Calculated properties

LaMnSe3 (space group Pnma) by r2SCAN meta-GGA → N_5d(E_F) of La in states/(eV·La atom) 0.12, N_4f(E_F) of La in states/(eV·La atom) 0.041, N_3d(E_F) of Mn in states/(eV·Mn atom) 0.33, N_4p(E_F) of Se in states/(eV·Se atom) 0.33
CeMgRuRh (space group Pmmm) by r2SCAN meta-GGA → N_5d(E_F) of Ce in states/(eV·Ce atom) 0.33, N_4f(E_F) of Ce in states/(eV·Ce atom) 0.35, N_4d(E_F) of Ru in states/(eV·Ru atom) 0.56, N_4d(E_F) of Rh in states/(eV·Rh atom) 0.24
Rh2CuSn2 (space group Pmma) by r2SCAN meta-GGA → N_4d(E_F) of Rh in states/(eV·Rh atom) 0.60, N_3d(E_F) of Cu in states/(eV·Cu atom) 0.089, N_5s(E_F) of Sn in states/(eV·Sn atom) 0.044, N_5p(E_F) of Sn in states/(eV·Sn atom) 0.34
YOsB2 (space group Pnma) by r2SCAN meta-GGA → N_4d(E_F) of Y in states/(eV·Y atom) 0.23, N_5d(E_F) of Os in states/(eV·Os atom) 0.75, N_2p(E_F) of B in states/(eV·B atom) 0.19
Sc2SeS (space group R-3m) by r2SCAN meta-GGA → N_3d(E_F) of Sc in states/(eV·Sc atom) 0.84, N_4p(E_F) of Se in states/(eV·Se atom) 0.065, N_3p(E_F) of S in states/(eV·S atom) 0.033
Ni4Zn5Ga (space group C2/m) by r2SCAN meta-GGA → N_3d(E_F) of Ni in states/(eV·Ni atom) 0.51, N_3d(E_F) of Zn in states/(eV·Zn atom) 0.009, N_4s(E_F) of Ga in states/(eV·Ga atom) 0.058, N_4p(E_F) of Ga in states/(eV·Ga atom) 0.34
LaCu5Si3 (space group Cmcm) by r2SCAN meta-GGA → N_5d(E_F) of La in states/(eV·La atom) 0.54, N_4f(E_F) of La in states/(eV·La atom) 0.14, N_3d(E_F) of Cu in states/(eV·Cu atom) 0.14, N_3p(E_F) of Si in states/(eV·Si atom) 0.51
Hf6C5 (space group C2/m) by r2SCAN meta-GGA → N_5d(E_F) of Hf in states/(eV·Hf atom) 0.29, N_2p(E_F) of C in states/(eV·C atom) 0.082